Simulation summary

According to r2SCAN+rVV10 with HSE06 band edges, a vacancy on the Te sublattice (V_Te) in strontium calcium telluride (SrCa₂Te₃) (Immm) (4j site at (0.5, 0, 0.17)) (remark: further charges may be stable) has an ε(2+/1+) − Ev of 1.09 eV, an Ec − ε(2+/1+) of 1.24 eV, an ε(1+/0) − Ev of 2.00 eV and an Ec − ε(1+/0) of 0.33 eV.